First-principles data

formula; symmetry; functional; unit cell volume (hexagonal axes) [Å³]; number of formula units Z
Hf3Zr2N5; R-3m; DFT-PBE; 355.9; 3